According to r2SCAN, GeKS4Tb (P2_1) has a unit-cell volume (Z = 2) of 359.1 Å³.
At the r2SCAN level, Hf2NiSi2 (P4/mbm) shows a unit cell volume of 155.2 Å³ and a number of atoms in the cell of 10.
At the r2SCAN+rVV10 level, KNaIn2Te4 (I422) shows a cell volume of 518.9 Å³, a number of formula units Z of 2 and a volume per atom of 32.43 Å³.
At the LDA level, MoSi2V (Pmm2) shows a conventional cell volume of 53.90 Å³ and a number of atoms in the cell of 4.
At the optPBE-vdW level, Cd3HgSe5TeZn2 (Cm) shows a cell volume V of 700.1 Å³, a number of formula units Z of 2 and a volume per atom of 29.17 Å³.
At the r2SCAN level, NaPd2Sc (Fm-3m) shows a volume of the conventional unit cell of 278.7 Å³, a number of atoms in the cell of 16 and a volume per atom of 17.42 Å³.
At the BEEF-vdW level, NiPtTiZn (I-4m2) shows a unit cell volume of 112.5 Å³ and a number of formula units Z of 2.
At the optB88-vdW level, BrClCuIn (Amm2) shows a volume of the conventional unit cell of 188.0 Å³ and a number of formula units Z of 2.
At the r2SCAN level, Bi4O4SeTe (Cmmm) shows a unit-cell volume (Z = 2) of 391.5 Å³.
According to r2SCAN, Lu2CBi (P63/mmc) has a unit-cell volume of 167.1 Å³ and a number of atoms in the cell of 8.
At the r2SCAN level, HoRhSn (P-62m) shows a unit cell volume of 185.1 Å³, a number of atoms in the cell of 9 and a volume per atom of 20.57 Å³.
According to r2SCAN, Hf2N3Na (Immm) has a unit cell volume (Z = 2) of 142.9 Å³ and a volume per atom of 11.91 Å³.
According to PBEsol, Co3Ge (P6_3/mmc) has a unit-cell volume (Z = 2) of 86.94 Å³.
According to PET-MAD-S 1.6 (machine-learned potential), GeSi3O8 (P2/m) has a conventional cell volume of 97.99 Å³, a number of formula units Z of 1 and a volume per atom of 8.166 Å³.
At the PBEsol level, HfO9SnSr3Ti (Amm2) shows a cell volume V (Z = 2) of 390.5 Å³ and a volume per atom of 13.02 Å³.
According to PBE, ferroelectric lithium niobate (R3c) has a unit cell volume (hexagonal axes, 30 atoms) of 325.7 Å³.